PET-OMat-S+D3(BJ) (machine-learned potential) predicts that a two-dimensional (2D) nanosheet of Ga2TeSe (P3m1) (1 ML) has an energy of cleavage of 0.3 J/m^2. PET-OMat-S+D3(BJ) (machine-learned potential) gives a sheet of YCl3 (C2/m) (2 layers) an energy of cleavage of 0.2 J/m^2. PBE+D3(BJ) predicts that a two-dimensional (2D) nanosheet of copper tin oxide (CuSnO2) (P4mm) (2 layers thick) has an energy of cleavage of 0.4 J/m^2. r²SCAN+D3(BJ) predicts that a two-dimensional (2D) nanosheet of tin oxide (SnO2) (P63mc) (5 layers thick) has an energy of cleavage of 0.4 J/m^2. PBE+D3 gives a two-dimensional (2D) nanosheet of 1T-SnSe2 (2 layers thick) an energy of cleavage of 0.3 J/m^2. PBE+D3(BJ) gives a two-dimensional (2D) nanosheet of InGaSeTe (R3m) (1 ML) an energy of cleavage of 0.3 J/m^2. PBE+D3(BJ) gives a two-dimensional (2D) nanosheet of TiSn2S4Se2 (C2/m) (2 layers thick) an energy of cleavage of 0.4 J/m^2. PBE+D3(BJ) gives a two-dimensional (2D) nanosheet of Zn2NCl (R3m) (3 layers thick) an energy of cleavage of 0.4 J/m^2. PBE+D3(BJ) predicts that a two-dimensional (2D) nanosheet of hafnium sulfide (HfS2) (P63/mmc) (4 layers thick) has an energy of cleavage of 0.4 J/m^2. PBE+D3(BJ) gives a two-dimensional (2D) nanosheet of tetragonal BiOI (2 layers thick) an energy of cleavage of 0.3 J/m^2. PBE+D3(BJ) gives a sheet of MoSeS (C2/m) (1 layer) an energy of cleavage of 0.5 J/m^2. PBE+D3(BJ) predicts that a two-dimensional (2D) nanosheet of hafnium vanadium selenide (Hf3VSe8) (C2/m) (1 ML) (remark: doubtful) has an energy of cleavage of 0.5 J/m^2. PET-MAD-S 1.6+D3(BJ) (machine-learned potential) gives a sheet of As2S3 (P-1) (2 layers) an energy of cleavage of 0.3 J/m^2. PBE+D3(BJ) predicts that a two-dimensional (2D) nanosheet of TlGaSeTe (R3m) (4 layers thick) has an energy of cleavage of 0.5 J/m^2. LDA predicts that a two-dimensional (2D) nanosheet of 2H-TaS2 (P63/mmc) (3 layers thick) has an energy of cleavage of 0.3 J/m^2. PBE+D3(BJ) predicts that a two-dimensional (2D) nanosheet of niobium tungsten selenide (NbWSe4) (Cm) (2 layers thick) has an energy of cleavage of 0.7 J/m^2.